DFT results

Ti₂SSe₂Te in P3m1, #156 was studied in rVV10, where its min. optical phonon freq. at Γ (imag. as negative) equals 27.12 cm^-1.

Within PBEsol, ScRbGeCl₆ in P312, #149 (-0.75% (101̄0) biaxial strain) is found to have a min. optical phonon freq. at Γ (imag. as negative) of 23.68 cm^-1.

Within PBEsol, KRb2VO4 in I-42m (at 2.5 GPa) is found to have a min. optical phonon freq. at Γ (imag. as negative) of 27.64 cm^-1, an orientationally averaged electronic relative permittivity εr,∞ of 2.901, a static refractive index n(0) averaged over directions of 1.703 and an extraordinary minus ordinary refractive index of -0.020.

Cu2SnTe3 in Imm2 (+1.6% biaxial strain in the (001) plane, other dimensions held) was studied in PBEsol, where its min. optical phonon freq. at Γ (imag. as negative) equals 47.73 cm^-1.

intermetallic YTiCu₂ in P4/mmm, #123 was studied in PET-OMat-S (machine-learned potential), where its min. optical phonon freq. at Γ (imag. as negative) equals 99.74 cm^-1.

Within r²SCAN, beryllium cadmium zinc oxide (Be₂CdZnO₄) in P3m1, #156 is found to have a min. optical phonon freq. at Γ (imag. as negative) of 37.07 cm^-1.

Within GFN1-xTB (tight binding), Ga3Al2BAs6 in P3m1 (-0.8% biaxial strain in the (0001) plane) is found to have a min. optical phonon freq. at Γ (imag. as negative) of 31.29 cm^-1.

Within r2SCAN+D3(BJ)-ATM, Ba₂RbO₆At in R3̄, #148 is found to have a min. optical phonon freq. at Γ (imag. as negative) of 64.62 cm^-1, an orientationally averaged electronic relative permittivity εr,∞ of 3.514, a static refractive index n(0) averaged over directions of 1.874 and an extraordinary minus ordinary refractive index of -0.004.

ZrIrCu in Cmcm (at 15 GPa) was studied in SevenNet-0 (machine-learned potential), where its min. optical phonon freq. at Γ (imag. as negative) equals 68.60 cm^-1.

intermetallic MoNi₅ in Cmmm, #65 (at p = 2 GPa) was studied in EAM (force field), where its min. optical phonon freq. at Γ (imag. as negative) equals 169.0 cm^-1.

intermetallic ZrZnGa₂ in P4/mmm, #123 was studied in HSE06, where its min. optical phonon freq. at Γ (imag. as negative) equals 127.9 cm^-1.

copper gallium germanide (CuGaGe) in P4/nmm, #129 was studied in PET-MAD-S 1.6 (machine-learned potential), where its min. optical phonon freq. at Γ (imag. as negative) equals 75.88 cm^-1.